monoclinic Cs2EuF5 (C2/m) by r2SCAN => VB1–VB2 splitting in the spin channel of the VBM 0.00 eV, absolute energy difference between the majority- and minority-spin VBMs 1.71 eV